When the ytterbium neptunium oxide Yb₂NpO₆ (#136) is calculated with r²SCAN+U, the convex hull distance ΔE_hull is 6 meV atom⁻¹ and the calculated density is 8.86 g cm⁻³.

We ran r²SCAN+rVV10 on the sodium lanthanum neptunium sulfide Na₃La₂NpS₆ (#12) and found that its convex hull distance ΔE_hull is 1 meV atom⁻¹, its cohesive energy Ec is 4.98 eV/atom and its calculated density is 4.36 g cm⁻³.

When the cesium actinium plutonium oxide Cs₃Ac₃PuO₈ (#166) is calculated with r²SCAN+U, the convex hull distance ΔE_hull is 29 meV atom⁻¹ and the calculated density is 6.87 g cm⁻³.

We ran r²SCAN+rVV10 on the rubidium copper chloride Rb₃Cu₂Cl₇ (#68) and found that its convex hull distance ΔE_hull is 0.0 meV atom⁻¹, its cohesive energy Ec is 3.26 eV/atom and its calculated density is 3.39 g cm⁻³.

When NaSiON (#29) is calculated with r2SCAN, the convex hull distance ΔE_hull is 0.0 meV atom⁻¹, the cohesive energy Ec is 5.26 eV/atom and the calculated density is 2.92 g cm⁻³.

We ran r²SCAN+U on the cerium aluminum vanadium oxide Ce₂AlVO₆ (#14) and found that its convex hull distance ΔE_hull is 11 meV atom⁻¹ and its calculated density is 6.60 g cm⁻³.

When the sodium magnesium platinum oxide Na₂MgPt₂O₆ (#12) is calculated with r2SCAN, the convex hull distance ΔE_hull is 0.0 meV atom⁻¹, the cohesive energy Ec is 4.42 eV/atom, the calculated density is 7.05 g cm⁻³ and the ΔHf (incl. SOC) is -1.506 eV/atom.

When the cesium barium yttrium iodide CsBa₂YI₈ (#10) is calculated with r²SCAN+rVV10, the convex hull distance ΔE_hull is 109 meV atom⁻¹, the cohesive energy Ec is 3.56 eV/atom, the calculated density is 4.11 g cm⁻³ and the ΔHf (incl. SOC) is -1.775 eV/atom.